We ran DFT-PBEsol on In3Na2TiO6 in C2/m and found that its heat of formation is -1.44 eV atom⁻¹.